cubic LuH2 was studied in r²SCAN, where its volume of the conventional unit cell (12 atoms) equals 124.4 Å³ and its volume per atom equals 10.37 Å³.
Within GGA-PBEsol, Li4Mg3ZnAs4 (P-43m) is found to have a unit cell volume (12 atoms) of 225.8 Å³.